r²SCAN+rVV10 predicts that sylvanite AgAuTe4 has a bulk resistivity times mean free path along the axis where the product is largest of 643 ×10⁻¹⁶ Ω m².
r²SCAN predicts that In3La7 [Immm] has a bulk resistivity times mean free path along the axis where the product is largest of 41.6 ×10⁻¹⁶ Ω m².
r²SCAN gives AuLaMgPt [R3m] a bulk resistivity times mean free path along the axis where the product is largest of 27.4 ×10⁻¹⁶ Ω m².
r²SCAN gives AlMgPd4Sc2 [P4/mmm] a bulk resistivity times mean free path along the axis where the product is largest of 9.68 ×10⁻¹⁶ Ω m².